r2SCAN meta-GGA predicts that NASICON-type silver titanium phosphate has a specific heat c at room temperature of 0.611 J/(g K). r2SCAN meta-GGA gives cubic ordered Ge₀.₁₂₅Si₀.₈₇₅ (P4̄3m, cubic) a specific heat c at room temperature of 0.602 J/(g K).